Computed values

Compound, Symmetry, Case, Method, Result
Na4EuGe2S6, "C2, monoclinic", 151Eu nuclear gamma resonance (NGR) spectrum, r2SCAN, isomer shift at Eu nuclei (EuF3 standard) -12.1 mm/s; quadrupole coupling eQV_zz at the Eu site -6.42 mm/s; principal component of the electric field gradient at the europium site -5.11 ×10²¹ V/m²; asymmetry parameter of the electric field gradient at Eu 0.04
EuGaTeO6, "P312, trigonal", 151Eu nuclear gamma resonance (NGR) spectrum, r2SCAN, isomer shift at Eu nuclei (EuF3 standard) 1.3 mm/s